DFT results

formula	space group	case	functional	result	measured
orthorhombic CsNa2TaS4 (cesium sodium tantalum sulfide)	Ama2, No. 40	-	r2SCAN+rVV10	density ρ 2.97 g cm⁻³; energy relative to competing phases 87 meV per atom; crystal binding energy relative to isolated atoms 4.28 eV atom⁻¹	-
hexagonal AcBr3 (actinium bromide)	P63/m, No. 176	-	r2SCAN+rVV10	density ρ 5.82 g cm⁻³; energy relative to competing phases -432 meV per atom; crystal binding energy relative to isolated atoms 4.46 eV atom⁻¹	density 5.85 g/cm³ (printed as specific gravity)
tetragonal Rb3Mn2As2Cl	I4mm, No. 107	-	r2SCAN+rVV10	density ρ 3.82 g cm⁻³; crystal binding energy relative to isolated atoms 3.13 eV atom⁻¹	-
rhombohedral K2Mn2Fe8TiO17	R-3m, No. 166	-	r2SCAN+U	density ρ 4.25 g cm⁻³; energy relative to competing phases 7 meV per atom	-
monoclinic NaFe2O4 (sodium iron oxide)	P2/m, No. 10	-	DFT (r2SCAN)	density ρ 4.10 g cm⁻³; energy relative to competing phases 50 meV per atom; crystal binding energy relative to isolated atoms 4.71 eV atom⁻¹	-
tetragonal Ba2VWO6 (barium vanadium tungsten oxide)	P4/mmm, No. 123	-	r2SCAN+U	density ρ 7.61 g cm⁻³; energy relative to competing phases 42 meV per atom	-
tetragonal intermetallic TiVSn	I4mm, No. 107	-	DFT (r2SCAN)	density ρ 6.98 g cm⁻³; crystal binding energy relative to isolated atoms 4.43 eV atom⁻¹; N(EF) 0.50 per eV per atom	-
hexagonal Lu3CuZn2In3H	P-6, No. 174	non-spin-polarized	DFT (r2SCAN)	density ρ 9.57 g cm⁻³; crystal binding energy relative to isolated atoms 3.41 eV atom⁻¹; N(EF) 0.218 per eV per atom	-
hexagonal RhTe (rhodium telluride)	P63/mmc, No. 194	-	DFT (r2SCAN)	density ρ 9.58 g cm⁻³; crystal binding energy relative to isolated atoms 4.20 eV atom⁻¹; N(EF) 0.58 per eV per atom	-
monoclinic K4MnOF4	P21/m, No. 11	-	DFT (r2SCAN)	density ρ 2.88 g cm⁻³; energy relative to competing phases 40 meV per atom; crystal binding energy relative to isolated atoms 3.98 eV atom⁻¹	-
K2AuSb	Cmcm	-	r2SCAN+rVV10	density ρ 5.02 g cm⁻³; energy relative to competing phases -37 meV per atom; crystal binding energy relative to isolated atoms 2.70 eV atom⁻¹	-
cubic Na2CaAs (sodium calcium arsenide)	F-43m, No. 216	-	r2SCAN+rVV10	density ρ 2.76 g cm⁻³; crystal binding energy relative to isolated atoms 2.35 eV atom⁻¹; N(EF) 0.402 per eV per atom	-
hexagonal La2Ir2I (lanthanum iridium iodide)	P-6m2, No. 187	-	r2SCAN+rVV10	density ρ 9.20 g cm⁻³; energy relative to competing phases 13 meV per atom; crystal binding energy relative to isolated atoms 6.11 eV atom⁻¹; N(EF) 0.70 per eV per atom	-
tetragonal Ti2SnO6 (titanium tin oxide)	P42/mnm, No. 136	-	DFT (r2SCAN)	density ρ 5.22 g cm⁻³; energy relative to competing phases 39 meV per atom; crystal binding energy relative to isolated atoms 6.10 eV atom⁻¹	-
CuAs2O4	P42/mbc	-	r2SCAN+rVV10	density ρ 4.56 g cm⁻³; energy relative to competing phases -1 meV per atom; crystal binding energy relative to isolated atoms 4.25 eV atom⁻¹	density 4.49 g/cm³ (trippkeite, single crystal)
monoclinic CoGeAs	P21/c, No. 14	-	DFT (r2SCAN)	density ρ 7.60 g cm⁻³; crystal binding energy relative to isolated atoms 3.94 eV atom⁻¹; N(EF) 0.316 per eV per atom	-